Simulation summary

When the CdZnTe₂(112) [P4̄m2] [zincblende (110)]/MoTe₂(0001) [P6₃/mmc] interface is calculated with r2SCAN+rVV10, the interfacial work of separation is 0.215 J/m2, the shortest distance across the interface is 3.79 Å and the interface dipole potential step ΔV is 0.00788 eV. When the Au(100) [Fm3̄m]/ThOS(001) [P4/nmm] interface is calculated with r2SCAN+rVV10 (remark: this method failed a lab check: work of separation), the interfacial work of separation is 0.986 J/m2. We ran r2SCAN+rVV10 on Zn(0001) on ZrO₂(210) (polar orthorhombic hafnia type) (remark: this method failed a lab check: a work of adhesion's change between two substrates) and found that its interfacial work of separation is 0.79 J/m2, its work of adhesion (capped at twice the metal surface energy) is 0.79 J/m2 and its equilibrium contact angle is 68 °. We ran r2SCAN+rVV10 on Cr(110) on C-terminated antiperovskite-structured Ti₃AlC(111) and found that its interfacial work of separation is 4.77 J/m2, its work of adhesion (capped at twice the metal surface energy) is 4.77 J/m2, its equilibrium contact angle is 59 ° and its interfacial distance is 1.18 Å. We ran r2SCAN+rVV10 on the Al(111) [Fm3̄m]/V₂C(110) [Pbcn] interface and found that its interfacial work of separation is 4.31 J/m2, its shortest distance across the interface is 2.53 Å and its work function difference (Al minus V₂C) is 0.219 eV. We ran r2SCAN+rVV10 on the BaH₂(100) [Pnma]/BaTe(100) [Fm3̄m] interface and found that its interfacial work of separation is 0.57 J/m2, its shortest distance across the interface is 2.45 Å and its interface dipole potential step ΔV is 0.61 eV. We ran r2SCAN+rVV10 on I-42d ZnSnP2(110) on Fd-3m La2Hf2O7(110) and found that its interfacial work of separation is 0.821 J/m2, its shortest distance across the interface is 2.03 Å and its interface dipole potential step ΔV is 1.51 eV. We ran r2SCAN+rVV10 on Pnma MoGe2(101) on P63/mmc NbSe2(0001) and found that its interfacial work of separation is 1.24 J/m2, its shortest distance across the interface is 2.50 Å and its work function difference (MoGe₂ minus NbSe₂) is -1.16 eV. We ran r2SCAN+rVV10 on the Mn₂Au(110) [I4/mmm]/TiSe₂(0001) [P3̄m1] interface and found that its interfacial work of separation is 1.16 J/m2, its shortest distance across the interface is 2.53 Å and its work function difference (Mn₂Au minus TiSe₂) is -0.76 eV. When the Nb₃B₄(001) [Immm]/AlInN₂(010) [Pmc2₁] [wurtzite (10-10)] interface is calculated with r2SCAN+rVV10 (remark: this method failed a lab check: work of separation), the interfacial work of separation is 3.10 J/m2. When the Rb₂SnCl₆(110) [Fm3̄m]/GaAs(110) [F4̄3m] interface is calculated with r2SCAN+rVV10, the interfacial work of separation is 0.364 J/m2, the shortest distance across the interface is 2.25 Å and the interface dipole potential step ΔV is -0.0154 eV. We ran r2SCAN+rVV10 on Fm-3m Al(100) on I-43d Th3P4(100) (remark: this method failed a lab check: work of separation) and found that its interfacial work of separation is 1.30 J/m2. We ran r2SCAN+rVV10 on the Ba₂ZnSb₂(010) [Ibam]/Sc₂O₃(100) [Ia3̄] interface and found that its interfacial work of separation is 1.18 J/m2 and its shortest distance across the interface is 2.38 Å. When the FeCo(110) [Pm3̄m]/Mg₂GeO₄(110) [Fd3̄m] interface is calculated with r2SCAN+rVV10 (remark: this method failed a lab check: work of separation), the interfacial work of separation is 1.94 J/m2. We ran r2SCAN+rVV10 on the Sn(100) [I4₁/amd]/PrMg(100) [Pm3̄m] interface and found that its interfacial work of separation is 2.09 J/m2, its shortest distance across the interface is 2.86 Å and its work function difference (Sn minus PrMg) is 1.54 eV. We ran r2SCAN+rVV10 on the Fe₂B(101) [I4/mcm]/NiSi(011) [Pnma] interface and found that its interfacial work of separation is 4.01 J/m2, its shortest distance across the interface is 2.11 Å and its work function difference (Fe₂B minus NiSi) is -0.543 eV. When the CdS(101̄0) [P6₃mc]/Ba₂HfS₄(001) [I4/mmm] interface, coincidence cell 2 is calculated with r2SCAN+rVV10, the interfacial work of separation is 0.533 J/m2, the shortest distance across the interface is 2.53 Å and the interface dipole potential step ΔV is 1.21 eV. We ran r2SCAN+rVV10 on the HfSi₂(010) [Cmcm]/Al₂O₃(112̄3) [R3̄c] interface (remark: this method failed a lab check: work of separation) and found that its interfacial work of separation is 2.12 J/m2. When the BaMg₂Sb₂(0001) [P3̄m1]/BaSiO₃(001) [P2₁2₁2₁] interface is calculated with r2SCAN+rVV10, the interfacial work of separation is 0.84 J/m2, the shortest distance across the interface is 1.95 Å and the interface dipole potential step ΔV is 2.26 eV. When the Co₂B(101) [I4/mcm]/CaS(100) [Fm3̄m] interface is calculated with r2SCAN+rVV10 (remark: this method failed a lab check: work of separation), the interfacial work of separation is 1.37 J/m2. When the NiS(022̄1) [R3m]/LaBr₃(112̄0) [P6₃/m] interface is calculated with r2SCAN+rVV10 (remark: this method failed a lab check: work of separation), the interfacial work of separation is 0.22 J/m2. When F-43m InP(110) on I-42d CuGaS2(110) is calculated with r2SCAN+rVV10, the interfacial work of separation is 0.62 J/m2, the shortest distance across the interface is 2.19 Å and the interface dipole potential step ΔV is -0.19 eV. When I4/mmm Bi2O2Se(101) on R-3m Bi2Te3(0001) is calculated with r2SCAN+rVV10, the interfacial work of separation is 0.32 J/m2 and the shortest distance across the interface is 3.31 Å. When the Co₂FeAl(110) [Fm3̄m]/CaTiO₃(001) [Pnma] interface is calculated with r2SCAN+rVV10 (remark: this method failed a lab check: work of separation), the interfacial work of separation is 1.12 J/m2.